Calculated properties

Na4Zn3Se5 (Pnma)
functional: r2SCAN
shear modulus μ: 21 GPa
Young's modulus: 54 GPa

Y2AlB2 (Cmmm)
functional: r2SCAN
average imaginary part of the interband relative permittivity (800–2500 nm): 20

YInO2 (R-3m)
functional: r2SCAN+rVV10
calculated density: 5.98 g cm⁻³
formation energy ΔEcp relative to the most competing phases: 315 meV per atom
cohesive energy (E_coh): 5.71 eV atom⁻¹

LaAgOS (P4/nmm), Ag-site vacancy (V_{Ag})
functional: HSE06
remark: The perfect crystal gains by a distortion that a defect or a carrier set off in another calculation, so it is probably unstable at 0 K, and these numbers are for the undistorted form
(0/−) defect level above the top of the valence band: 0.02 eV
(0/−) defect level below the bottom of the conduction band: 2.35 eV

Tl3Sm2ErSe6 (C2/m)
functional: r2SCAN+rVV10
effective mass of electrons along the crystallographic a axis: 0.51 m₀
effective electron mass in the b direction: 0.59 m₀
conduction-band effective mass normal to the (001) plane: 5.2 m₀

Co5FeO12 (C2/m)
functional: HSE06
calculated VBM–CBM gap: 1.98 eV

ZrSi5N8 (F-43m)
functional: PBE0
transverse wave speed cT in a polycrystalline solid: 5.711 km s⁻¹
θD from elastic constants: 908.0 K

Sc6IrAs2 (P-62m)
functional: r2SCAN
interband ε2 at 3 eV: 9.1
interband ε2 at 5 eV: 8.3

CeBi2MnO6 (R3)
functional: r2SCAN+U shifted to the HSE06 gap
calculated absorption onset relative to the band gap: 0.16 eV
direct optical absorption onset E_onset at 10 μm⁻¹: 3.05 eV
α_dir(589 nm): 0.00 per μm
theoretical maximum power conversion efficiency of a 0.5 μm thick solar cell from direct absorption: 8.5 %

Pd9In2Bi (P4/mmm)
functional: r2SCAN
Pd 4d partial density of states at the Fermi level per eV per Pd atom: 0.54
In 5s partial density of states at the Fermi level per eV per In atom: 0.17
In 5p partial density of states at the Fermi level per eV per In atom: 0.19
Bi 6s partial density of states at the Fermi level per eV per Bi atom: 0.022
Bi 6p partial density of states at the Fermi level per eV per Bi atom: 0.30

LiCu2Se2 (P-3m1)
functional: r2SCAN
interband ε2 at 3 eV: 1.1
interband ε2 at 5 eV: 6.0

LaCoSb (Cmcm)
functional: r2SCAN
max. atomic-sphere spin moment ms: 1.58 μB

ErBi2O4Br (P4/mmm)
functional: r2SCAN
heat of formation: -2.20 eV atom⁻¹

In2S3 (Pbcn)
functional: HSE06
wavenumber of the lowest-lying optical phonon at the Brillouin zone centre (negative if imaginary): 60.38 cm⁻¹

fluorite-type NiSi2, diffusion of the Au_{Ni}-V_{Ni} complex
functional: r2SCAN
remark: In r2SCAN the search met a form with two or more host atoms on other elements' sites, 3.1 eV under the path's top
migration energy (Em) for three-dimensional transport: 3.60 eV
highest saddle-point energy for solute jumps: 1.05 eV

chalcopyrite MgGeAs2
functional: r2SCAN
remark: no self-trapped carrier was found
hole self-trapping energy: 0.00 eV